According to r2SCAN with spin–orbit coupling, conduction electrons in ErPtSb (F4̄3m, No. 216) (remark: The undoped crystal's own electrons and holes change the coefficient by 10 μV/K or more up to 10¹⁸ per cm³ at 600 K and up to 10¹⁹ at 900 K, and the second set's often at heavier doping and lower temperature too. Those values hang on the gap, and on giving electrons and holes the same relaxation time. In the DFT code and without spin-orbit coupling, HSE06 gives these bands a gap of 0.67 eV) has a Seebeck coefficient S at T = 600 K and doping concentration 1e+18 cm⁻³ of -104 μV K⁻¹, a Seebeck coefficient S at T = 600 K and doping concentration 1e+19 cm⁻³ of -191 μV K⁻¹, a Seebeck coefficient S at T = 600 K and doping concentration 1e+20 cm⁻³ of -209 μV K⁻¹ and a Seebeck coefficient S at T = 600 K and doping concentration 1e+21 cm⁻³ of -126 μV K⁻¹.

At the HSE06 with spin–orbit coupling level, electrons in C11H8Cl2N2OZn (C2/c) (remark: The electrons are so heavy that they may hop rather than move in bands, which the calculation assumes) shows a Seebeck coefficient S at T = 600 K and doping concentration 1e+18 cm⁻³ of -720 μV K⁻¹, a Seebeck coefficient S at T = 600 K and doping concentration 1e+19 cm⁻³ of -522 μV K⁻¹, a Seebeck coefficient S at T = 600 K and doping concentration 1e+20 cm⁻³ of -324 μV K⁻¹ and a Seebeck coefficient S at T = 600 K and doping concentration 1e+21 cm⁻³ of -125 μV K⁻¹.

According to r2SCAN with spin–orbit coupling, conduction electrons in zinc(II) sulfide (P3m1, No. 156) has a Seebeck coefficient S at T = 600 K and doping concentration 1e+18 cm⁻³ of -376 μV K⁻¹, a Seebeck coefficient S at T = 600 K and doping concentration 1e+19 cm⁻³ of -190 μV K⁻¹ and a Seebeck coefficient S at T = 600 K and doping concentration 1e+20 cm⁻³ of -58 μV K⁻¹.

At the HSE06 with spin–orbit coupling level, p-type carriers in aluminate sodalite Sr₄Al₆O₁₂S (remark: The holes are so heavy that they may hop rather than move in bands, which the calculation assumes) shows a Seebeck coefficient S at T = 600 K and doping concentration 1e+18 cm⁻³ of 816 μV K⁻¹, a Seebeck coefficient S at T = 600 K and doping concentration 1e+19 cm⁻³ of 617 μV K⁻¹, a Seebeck coefficient S at T = 600 K and doping concentration 1e+20 cm⁻³ of 418 μV K⁻¹ and a Seebeck coefficient S at T = 600 K and doping concentration 1e+21 cm⁻³ of 215 μV K⁻¹.

According to HSE06 with spin–orbit coupling, electrons in Ba3InB9O18 (P63/m) has a Seebeck coefficient S at T = 600 K and doping concentration 1e+18 cm⁻³ of -510 μV K⁻¹, a Seebeck coefficient S at T = 600 K and doping concentration 1e+19 cm⁻³ of -314 μV K⁻¹ and a Seebeck coefficient S at T = 600 K and doping concentration 1e+20 cm⁻³ of -131 μV K⁻¹.

According to HSE06 with spin–orbit coupling, p-type carriers in barium silicofluoride (R3̄m, No. 166) has a Seebeck coefficient S at T = 600 K and doping concentration 1e+18 cm⁻³ of 745 μV K⁻¹, a Seebeck coefficient S at T = 600 K and doping concentration 1e+19 cm⁻³ of 546 μV K⁻¹, a Seebeck coefficient S at T = 600 K and doping concentration 1e+20 cm⁻³ of 349 μV K⁻¹ and a Seebeck coefficient S at T = 600 K and doping concentration 1e+21 cm⁻³ of 162 μV K⁻¹.

According to HSE06 with spin–orbit coupling, conduction electrons in magnesium metagermanate ilmenite has a Seebeck coefficient S at T = 600 K and doping concentration 1e+18 cm⁻³ of -449 μV K⁻¹, a Seebeck coefficient S at T = 600 K and doping concentration 1e+19 cm⁻³ of -255 μV K⁻¹ and a Seebeck coefficient S at T = 600 K and doping concentration 1e+20 cm⁻³ of -95 μV K⁻¹.

At the HSE06 with spin–orbit coupling level, conduction electrons in yttrium orthoscandate (Ibca, No. 73) shows a Seebeck coefficient S at T = 600 K and doping concentration 1e+18 cm⁻³ of -545 μV K⁻¹, a Seebeck coefficient S at T = 600 K and doping concentration 1e+19 cm⁻³ of -348 μV K⁻¹, a Seebeck coefficient S at T = 600 K and doping concentration 1e+20 cm⁻³ of -167 μV K⁻¹ and a Seebeck coefficient S at T = 600 K and doping concentration 1e+21 cm⁻³ of -52 μV K⁻¹.

According to HSE06 with spin–orbit coupling, p-type carriers in ordered Hf₀.₅Zr₀.₅O₂ (P2₁/c, No. 14) has a Seebeck coefficient S at T = 600 K and doping concentration 1e+18 cm⁻³ of 664 μV K⁻¹, a Seebeck coefficient S at T = 600 K and doping concentration 1e+19 cm⁻³ of 466 μV K⁻¹, a Seebeck coefficient S at T = 600 K and doping concentration 1e+20 cm⁻³ of 271 μV K⁻¹ and a Seebeck coefficient S at T = 600 K and doping concentration 1e+21 cm⁻³ of 104 μV K⁻¹.

At the HSE06 with spin–orbit coupling level, p-type carriers in CuAu-ordered copper indium ditelluride shows a Seebeck coefficient S at T = 600 K and doping concentration 1e+18 cm⁻³ of 526 μV K⁻¹, a Seebeck coefficient S at T = 600 K and doping concentration 1e+19 cm⁻³ of 336 μV K⁻¹, a Seebeck coefficient S at T = 600 K and doping concentration 1e+20 cm⁻³ of 160 μV K⁻¹ and a Seebeck coefficient S at T = 600 K and doping concentration 1e+21 cm⁻³ of 56 μV K⁻¹.

At the HSE06 with spin–orbit coupling level, p-type carriers in Li₂CdSn (F4̄3m, No. 216) shows a Seebeck coefficient S at T = 600 K and doping concentration 1e+18 cm⁻³ of 32 μV K⁻¹, a Seebeck coefficient S at T = 600 K and doping concentration 1e+19 cm⁻³ of 34 μV K⁻¹, a Seebeck coefficient S at T = 600 K and doping concentration 1e+20 cm⁻³ of 56 μV K⁻¹ and a Seebeck coefficient S at T = 600 K and doping concentration 1e+21 cm⁻³ of 36 μV K⁻¹.

According to HSE06 with spin–orbit coupling, p-type carriers in CaZnTi₂O₆ (C2/c, No. 15) has a Seebeck coefficient S at T = 600 K and doping concentration 1e+18 cm⁻³ of 757 μV K⁻¹, a Seebeck coefficient S at T = 600 K and doping concentration 1e+19 cm⁻³ of 559 μV K⁻¹, a Seebeck coefficient S at T = 600 K and doping concentration 1e+20 cm⁻³ of 362 μV K⁻¹ and a Seebeck coefficient S at T = 600 K and doping concentration 1e+21 cm⁻³ of 176 μV K⁻¹.

At the r2SCAN with spin–orbit coupling level, electrons in BeBr2 (Ibam) shows a Seebeck coefficient S at T = 600 K and doping concentration 1e+18 cm⁻³ of -533 μV K⁻¹, a Seebeck coefficient S at T = 600 K and doping concentration 1e+19 cm⁻³ of -339 μV K⁻¹, a Seebeck coefficient S at T = 600 K and doping concentration 1e+20 cm⁻³ of -175 μV K⁻¹ and a Seebeck coefficient S at T = 600 K and doping concentration 1e+21 cm⁻³ of -87 μV K⁻¹.

At the r2SCAN with spin–orbit coupling level, p-type carriers in claudetite II (diarsenic trioxide) (P2₁/c, No. 14) shows a Seebeck coefficient S at T = 600 K and doping concentration 1e+18 cm⁻³ of 656 μV K⁻¹, a Seebeck coefficient S at T = 600 K and doping concentration 1e+19 cm⁻³ of 458 μV K⁻¹, a Seebeck coefficient S at T = 600 K and doping concentration 1e+20 cm⁻³ of 264 μV K⁻¹ and a Seebeck coefficient S at T = 600 K and doping concentration 1e+21 cm⁻³ of 96 μV K⁻¹.

At the r2SCAN with spin–orbit coupling level, conduction electrons in ordered BaSr₁.₅Ca₀.₅MgSi₂O₈ (Pm, No. 6) shows a Seebeck coefficient S at T = 600 K and doping concentration 1e+18 cm⁻³ of -477 μV K⁻¹, a Seebeck coefficient S at T = 600 K and doping concentration 1e+19 cm⁻³ of -282 μV K⁻¹ and a Seebeck coefficient S at T = 600 K and doping concentration 1e+20 cm⁻³ of -113 μV K⁻¹.

At the r2SCAN with spin–orbit coupling level, p-type carriers in Bi₃SbSe₆ (P2₁/m, No. 11) (remark: The undoped crystal's own electrons and holes change the coefficient by 10 μV/K or more up to 10¹⁸ per cm³ at 600 K and up to 10¹⁹ at 900 K, and the second set's often at heavier doping and lower temperature too. Those values, of which some even have their sign reversed, hang on the gap, and on giving electrons and holes the same relaxation time. r2SCAN usually makes a gap too narrow. HSE06 gives these bands a gap of 0.86 eV) shows a Seebeck coefficient S at T = 600 K and doping concentration 1e+18 cm⁻³ of 459 μV K⁻¹, a Seebeck coefficient S at T = 600 K and doping concentration 1e+19 cm⁻³ of 474 μV K⁻¹, a Seebeck coefficient S at T = 600 K and doping concentration 1e+20 cm⁻³ of 281 μV K⁻¹ and a Seebeck coefficient S at T = 600 K and doping concentration 1e+21 cm⁻³ of 109 μV K⁻¹.